First-principles data

Calculations on Y₂Au₂Sn₃ in #63 with r²SCAN yield a unit cell volume of 663.9 Å³ and a number of atoms in the cell of 28.